Simulation summary

Calculations on Ni2CoV3(PO4)6 in P1 with r2SCAN+U yield a formation energy of -2.28 eV per atom.
Calculations on RbMo3Se3 in P63/m with r2SCAN+D3(BJ)-ATM yield a formation energy of -0.84 eV per atom.